{"formula": "XeF4", "sg": "I4/m", "xc": "rVV10", "conventional cell volume (10 atoms) [Å³]": 156.9}
{"formula": "NaBiPo2", "sg": "R-3m", "xc": "r²SCAN", "conventional cell volume (hexagonal axes) [Å³]": 425.8, "number of formula units Z": 3}
{"formula": "In5GaSb5As", "sg": "P3m1", "xc": "MACE-MPA-0 (machine-learned potential)", "conventional cell volume [Å³]": 407.8, "number of atoms in the cell": 12, "volume per atom [Å³]": 33.99}
{"formula": "NbRu3Si4", "sg": "R3", "xc": "r2SCAN+SOC", "conventional cell volume (hexagonal axes, 24 atoms) [Å³]": 327.8, "volume per atom [Å³]": 13.66}
{"formula": "C11H14N2O4", "sg": "P21", "xc": "r2SCAN+rVV10", "conventional cell volume (Z = 2) [Å³]": 528.2}
{"formula": "Pt5InAs", "sg": "P4/mmm", "xc": "r²SCAN", "conventional cell volume [Å³]": 114.9, "number of atoms in the cell": 7}
{"formula": "Y2Se3", "sg": "Fddd", "xc": "r2SCAN+rVV10", "conventional cell volume [Å³]": 2286, "number of atoms in the cell": 80}
{"formula": "RbTlBi2O4", "sg": "C2", "xc": "LDA", "remark": "doubtful: it relaxed to a cell whose proportions differ from the given one's by over 8%", "conventional cell volume [Å³]": 313.4, "number of formula units Z": 2}
{"formula": "Hg2SeTe", "sg": "P3m1", "xc": "WC", "conventional cell volume [Å³]": 127.6, "number of formula units Z": 1, "volume per atom [Å³]": 31.90}
{"formula": "half-Heusler VCoSn", "sg": "F-43m", "xc": "LDA", "conventional cell volume (12 atoms) [Å³]": 182.8}
{"formula": "Cs2HfClBr5", "sg": "I4mm", "xc": "GGA-PBEsol", "conventional cell volume [Å³]": 620.2, "number of atoms in the cell": 18}
{"formula": "Np2Rh10As7", "sg": "I4/mmm", "xc": "GGA-PBE", "conventional cell volume [Å³]": 642.6, "number of formula units Z": 2}
{"formula": "TaVW2", "sg": "Fm-3m", "xc": "r²SCAN", "conventional cell volume [Å³]": 250.6, "number of atoms in the cell": 16, "volume per atom [Å³]": 15.66}
{"formula": "CsTl2NbSe4", "sg": "I-42m", "xc": "r²SCAN", "conventional cell volume [Å³]": 555.1, "number of formula units Z": 2}
{"formula": "Ni3AuSn2", "sg": "P-3m1", "xc": "LDA", "conventional cell volume [Å³]": 86.29, "number of formula units Z": 1}
{"formula": "GdCoIn5", "sg": "P4/mmm", "xc": "r²SCAN", "conventional cell volume [Å³]": 155.3, "number of atoms in the cell": 7, "volume per atom [Å³]": 22.18}